Simulation summary

Compound & Space group & System & Functional & Remark & Result \\
\hline
WSe₂ (0001) (P6₃/mmc)/ZnAl₂O₄ (111) (Fd3̄m) stack & - & - & r2SCAN+rVV10 & - & shortest distance across 2.38 Å \\
beta-lead(II) oxide & #57 & Li substituting for Pb & HSE06 hybrid DFT & further charges may be stable & transition level above valence band (+1/0) 0.20 eV; transition level below conduction band (+1/0) 2.76 eV; transition level above valence band (0/-1) 0.39 eV; transition level below conduction band (0/-1) 2.56 eV \\
Pr₄(SeO₃)₂(SeO₄)F₆ & #15 & - & r2SCAN meta-GGA & - & hole mass (at 16° from the normal to the bc plane) 2.4 m_e; hole mass (at 16° from c) 7.0 m_e; hole mass (along b) 15 m_e \\
C₂₄H₂₂O₁₂P₄Rb₂ & #2 & - & r2SCAN+rVV10 & - & energy above hull 110 meV/atom; cohesive energy 5.16 eV/atom; density 2.03 g/cm³ \\
AuSbTe & #14 & - & r2SCAN+rVV10 & - & mean Bader charge (Au) -0.41 e; mean Bader charge (Sb) 0.52 e; mean Bader charge (Te) -0.11 e \\
ZrSn₂O₆ & #65 & - & HSE06 hybrid DFT & - & computed band gap 3.32 eV \\
Ca2HfTaSb4 & P2/m & - & HSE06 hybrid DFT & - & formation energy -0.62 eV per atom \\
MgCoFe₄O₈ & #160 & temp. 600 K & r2SCAN+U & - & median free path (heat carriers) 57 nm; median speed (heat carriers) 3.9 km/s; median lifetime (heat carriers) 13 ps \\
Ge–Sb–S glass (8 at.% Ge, 22 at.% Sb and 70 at.% S) & - & - & r2SCAN+rVV10 & a learned potential made the glass & density 3.31 g/cm³ \\
U₂ReIr₃ & #194 & - & r2SCAN meta-GGA & - & formation energy -0.51 eV per atom \\
CoV₂S₄ & #12 & - & r2SCAN + SOC & - & magnetic anisotropy constant 0.47 MJ/m³; magnetic anisotropy energy 0.11 meV per magnetic atom; spin magnetisation 0.10 T \\
zirconium dialuminide (ZrAl₂) & #191 & - & HSE12s & - & volume 17.9 Å³ per atom \\
MgB₂ (101̄1) (P6/mmm)/CaO (100) (Fm3̄m) Schottky contact & - & - & r2SCAN+rVV10 with HSE06 band edges & this method failed a lab check: a barrier's change between two metals on one substrate & electron barrier 1.93 eV; hole barrier 3.38 eV \\
Na₃AcO₃ & #221 & - & r2SCAN shifted to the HSE06 gap & - & direct absorption at 589 nm 1.6 per μm; efficiency of an ideal solar cell 0.5 μm thick by direct absorption 21.9 % \\
CsSnS₃ & #2 & - & r2SCAN+rVV10 & - & highest phonon frequency 470 cm-1; mean phonon frequency 175 cm-1; Debye temperature of the mean phonon frequency 336 K; widest phonon gap 102 cm-1; zero point energy 32.6 meV/atom; isochoric specific heat at 298 K 0.330 J/(g K) \\
Mg₃PtO₂(BO₃)₂ & #12 & - & r2SCAN meta-GGA & - & cohesive energy with spin-orbit coupling 5.69 eV/atom \\
Ga₅Al₂Sb₇ & #119 & under uniaxial strain of -2.4% in the [001] direction & HSE06 hybrid DFT & - & computed smallest direct gap 0.956 eV; energy relative to the unstrained cell 3.467 meV/atom; uniaxial stress, positive in tension -1.480 GPa \\
W3O8 & P2/c & - & r2SCAN+U shifted to the HSE06 gap & - & refractive index at 589 nm (nearly perpendicular to the bc plane) 2.53; refractive index at 589 nm (along b) 2.63; refractive index at 589 nm (at 5° from c) 2.71 \\
Ca₂In₂O₅ & #46 & - & r2SCAN + SOC & - & undoped carriers of each sign (900 K) 5.2e+15 per cm³ \\
BaCu₄O₄ & #125 & - & r2SCAN+U & - & field gradient Vzz (Ba) -1.47 ×10²¹ V/m²; field gradient's asymmetry (Ba) 0.00; quadrupole coupling size (Ba) 8.41 MHz; highest NQR line (Ba) 4.21 MHz; field gradient Vzz (O) -8.69 ×10²¹ V/m²; field gradient's asymmetry (O) 0.24 \\
Fe₈Co & #139 & - & r2SCAN meta-GGA & - & wavelength (dip in reflectance) 400 nm; reflectance (dip in reflectance) 47 % \\
CoRuGa₂ & #123 & - & r2SCAN meta-GGA & - & electrons per atom (filled shells, Co 3d) 8.0; band centre from the Fermi level (filled shells, Co 3d) -1.72 eV; electrons per atom (filled shells, Ru 4d) 7.5; band centre from the Fermi level (filled shells, Ru 4d) -2.19 eV; electrons per atom (filled shells, Ga 4s) 1.0; band centre from the Fermi level (filled shells, Ga 4s) -7.62 eV \\
5H-CaAlSi & - & - & r2SCAN meta-GGA & - & electrons per atom (filled shells, Al 3p) 2.5; band centre from the Fermi level (filled shells, Al 3p) -3.55 eV; electrons per atom (filled shells, Si 3p) 3.5; band centre from the Fermi level (filled shells, Si 3p) -3.10 eV \\
MnCo3Ga2 & P-3m1 & +2.4% uniaxial strain along [1-100], other dimensions held & DFT (PBEsol) & doubtful & spin polarisation near the Fermi level 36.15 % \\
Sr2Pt2Sn & C2/c & - & r2SCAN meta-GGA & - & plasma frequency 2.86 eV; rms Fermi velocity 3.90 ×10⁵ m/s; resistivity times mean free path 25.1 ×10⁻¹⁶ Ω m²; lowest plasma frequency 2.25 eV; highest plasma frequency 3.79 eV; resistivity times mean free path along best axis 15.7 ×10⁻¹⁶ Ω m² \\
NbCo5 & Cmmm & - & r2SCAN meta-GGA & - & unscreened plasma energy of free electrons 3.87 eV; least unscreened plasma energy over polarisations 2.88 eV; lowest plasmon 13.51 eV; sunlight absorbed by an opaque piece 37 %; daylight through a 10 nm film 11 %; width of hyperbolic range 0.00 eV \\
Ca2CuFeO3Se & P4/nmm & - & r2SCAN meta-GGA & - & magnetic moment 0.00 μB per atom \\
Nd3Bi7 & Immm & - & r2SCAN+rVV10 & - & states at the Fermi level 0.53 per eV per atom \\
Cr₅As & #12 & - & r2SCAN meta-GGA & - & formation energy 0.04 eV per atom \\
Pd₃Ge & #221 & same cell size and shape as Pd₃Sn & DFT (PBEsol) & - & lowest optical phonon at the zone centre (negative if imaginary) -26.46 cm⁻¹ \\
Rb2ReCl6 & Fm-3m & (111) surface, 11.5 Å film & HSEsol & not the ground state & surface ionization energy 6.52 eV \\
Sr₂LaUS₆ & #14 & - & HSE06 hybrid DFT & - & computed least direct gap 2.62 eV \\